Formula & Space group & System & Method & Remark & Result \\
\hline
TaNbBi$_{2}$O$_{10}$ & Amm2, No. 38 & - & HISS & - & calculated E$_{g}$ 4.14 eV \\
CsGdZnTe3 & Cmcm & - & r2SCAN+rVV10 & - & formation energy from the elements -1.30 eV/atom \\
orthorhombic RbLi2Be2H7 & Pnma, orthorhombic & - & r2SCAN with spin–orbit coupling & - & r2SCAN E$_{g}$ w/ SOC 4.73 eV \\
Zr$_{2}$GaSb & P2$_{1}$/m, No. 11 & - & r2SCAN & - & magnitude of the Sb quadrupole coupling constant 109 MHz; highest ν$_{NQR}$(Sb) 31.8 MHz \\
NaPd$_{5}$Si$_{2}$ & Immm, No. 71 & (011) face & r2SCAN & - & surface energy 1.23 J m⁻² \\
Rb$_{2}$S (111) grown on RbCl (100) & - & - & r2SCAN+rVV10 with HSE06 band edges & - & valence band discontinuity ΔE$_{v}$ (positive if higher in Rb$_{2}$S) 2.69 eV; conduction band discontinuity ΔE$_{c}$ (positive if higher in Rb$_{2}$S) -0.645 eV \\
NiPdAu$_{2}$In$_{8}$ & I4/mmm, No. 139 & - & LDA & - & calculated E$_{g}$ 0.00 eV \\
Sr$_{2}$PdPtBi$_{4}$ & Amm2, No. 38 & - & r2SCAN+rVV10 & - & real part of the dielectric constant at a wavelength of 633 nm -1.8; imaginary part of the dielectric function at 633 nm 12 \\
Ca5Mg4 & I4/mmm & - & r2SCAN & - & imaginary part of the interband dielectric function at 0.5 eV 107; imaginary part of the interband dielectric function at 0.75 eV 62; imaginary part of the interband dielectric function at 1 eV 32; imaginary part of the interband dielectric function at 1.25 eV 26; imaginary part of the interband dielectric function at 1.5 eV 15; imaginary part of the interband dielectric function at 2 eV 8.2 \\
PtSe & R$\bar{3}$m, No. 166 & - & r2SCAN+rVV10 & - & Drude plasma energy ħΩ_p 5.81 eV; Fermi-surface rms average of v$_{F}$ 7.06 ×10⁵ m/s; product of resistivity and mean free path 10.7 ×10⁻¹⁶ Ω m²; ω$_{p}$,min 4.61 eV; maximum Drude plasma frequency 6.32 eV; product of resistivity and electron mean free path along the most favourable axis 9.16 ×10⁻¹⁶ Ω m² \\
Mg$_{2}$Ta$_{2}$VO$_{8}$ & C2/c, No. 15 & - & r2SCAN+U & - & elastic constant C$_{11}$ 227 GPa; elastic constant C$_{12}$ 112 GPa; elastic constant C$_{13}$ 100 GPa; elastic constant C$_{22}$ 263 GPa; elastic constant C$_{23}$ 110 GPa; elastic constant C$_{33}$ 278 GPa \\
In$_{4}$C$_{2}$SSe & I$\bar{4}$, No. 82 & - & HSE06 & - & calculated E$_{g}$ 1.27 eV \\
CsCaP & P$\bar{6}$2m, No. 189 & - & optB88-vdW & - & calculated E$_{g}$ 0.00 eV \\
Ge$_{2}$SiO$_{6}$ & C2/c, No. 15 & silicon on the germanium site, under the most favorable growth conditions for the defect & r2SCAN with HSE06 band edges & Its formation energy is below zero at every Fermi level, so either the crystal takes up this defect in bulk, or a competing phase that would limit it isn't listed & energy of formation for net charge 0 with the electron chemical potential at the VBM -0.37 eV \\
In$_{2}$SiTe & I$\bar{4}$2d, No. 122 & 300 K & r2SCAN+rVV10 & - & phonon frequency below which 50% of the heat is carried for a grain size of 100 nm 44 cm-1; phonon frequency below which 90% of the heat is carried for a grain size of 100 nm 100 cm-1 \\
Mn2CrSe3S & Cm & - & r2SCAN & - & shear modulus μ 28.9 GPa; Young's modulus 74.4 GPa; lateral contraction ratio ν 0.29; ρ 5.16 g/cm3; bulk modulus of elasticity 57.2 GPa; universal elastic anisotropy index 0.16 \\
LaCu3In2 & Cmmm & - & r2SCAN & - & mean Bader charge on lanthanum atoms 1.44 e; mean Bader charge on copper atoms -0.35 e; mean Bader charge on indium atoms -0.19 e \\
Zr$_{2}$SiC & P6$_{3}$/mmc, No. 194 & under biaxial strain of -0.5% in the (0001) plane & r2SCAN & - & N(E) within ~0.2 eV of E$_{F}$ 0.350 states/eV per atom; elastic strain energy 0.662 meV per atom; average in-plane stress (σ$_{xx}$ + σ$_{yy}$)/2 (tensile > 0) -1.435 GPa \\
hexagonal close-packed Al & - & - & WC & - & N(E) within ~0.4 eV of E$_{F}$ 0.417 states/eV per atom \\
Tl$_{2}$BaCd$_{2}$Se$_{4}$ & C2/m, No. 12 & - & r2SCAN & - & formation energy from the elements -0.96 eV/atom \\
NbVAu$_{2}$ & P4/mmm, No. 123 & under biaxial strain of -0.75% in the (110) plane & HSE03 & - & min. optical phonon freq. at Γ (imag. as negative) 74.69 cm-1 \\
m-HfO$_{2}$ & - & lanthanum-silicon pair ($\mathrm{La_{Hf}}$–$\mathrm{Si_{Hf}}$) & HSE06 & the host may rearrange around La_Hf–Si_Hf(+2); the host may rearrange around La_Hf(+1) & E$_{bind}$ (($\mathrm{La_{Hf}}$–$\mathrm{Si_{Hf}}$)$^{••}$ formed from $\mathrm{La_{Hf}}^{•}$ + $\mathrm{Si_{Hf}}^{•}$, isolated defects minus complex) 0.94 eV \\
AgInSe$_{2}$ (110) grown on InGaAs$_{2}$ (100) [zincblende (110)] & - & - & r2SCAN+rVV10 with HSE06 band edges & - & valence band discontinuity ΔE$_{v}$ (positive if higher in AgInSe$_{2}$) -0.593 eV; conduction band discontinuity ΔE$_{c}$ (positive if higher in AgInSe$_{2}$) -0.269 eV \\
La8V7WO32 & P1 & (100) surface & r2SCAN & may be polar & surface energy 0.55 J m⁻² \\